First-principles data

Formula  Space group  Functional  Mean lattice thermal conductivity at 300 K [W/(m K)]  Lattice thermal conductivity across the c axis at 300 K [W/(m K)]  Lattice thermal conductivity along the c axis at 300 K [W/(m K)]  Mean lattice thermal conductivity at 300 K with a single isotope of each element [W/(m K)]
SrFI  No. 129  PET-MAD-S 1.6 (machine-learned potential)  2.301  3.140  0.623  2.302